Within r²SCAN, BaMg6Ga4 (P-6m2, hexagonal) is found to have a Ba 5d projected DOS at the Fermi level (states/eV per Ba atom) of 0.45, a Ga 4s projected DOS at the Fermi level (states/eV per Ga atom) of 0.042 and a Ga 4p projected DOS at the Fermi level (states/eV per Ga atom) of 0.44.